Calculated properties

compound	symmetry	case	functional	result
orthorhombic HgMg2Te3	Imm2	temperature: 300, grain: 20	Boltzmann equation in r2SCAN+rVV10	BTE-calculated mean phonon thermal conductivity κph at 300 K using the r²SCAN functional 1.66 W m-1 K-1; lattice thermal conductivity along the least conductive direction at 300 K (BTE, r2SCAN) 1.40 W m-1 K-1; anisotropy factor κ_lat(max)/κ_lat(min) at T = 300 K from the BTE with the r2SCAN meta-GGA 1.45; mean phonon Γ/ω at 300 K (r2SCAN BTE) 3.01 %; proportion of κL due to wave-like phonon tunnelling at 300 K (Boltzmann equation, r2SCAN) 4.26 %; direction-averaged lattice thermal conductivity κL for 20 nm grains at 300 K from dispersion-corrected r2SCAN 0.626 W m-1 K-1
TiSn2O4	P42/mbc	temperature: 300	Boltzmann equation in r2SCAN	BTE-calculated mean phonon thermal conductivity κph at 300 K using the r²SCAN functional 3.35 W m-1 K-1; lattice thermal conductivity along the least conductive direction at 300 K (BTE, r2SCAN) 2.19 W m-1 K-1; anisotropy factor κ_lat(max)/κ_lat(min) at T = 300 K from the BTE with the r2SCAN meta-GGA 2.60; mean phonon Γ/ω at 300 K (r2SCAN BTE) 5.60 %; proportion of κL due to wave-like phonon tunnelling at 300 K (Boltzmann equation, r2SCAN) 16.82 %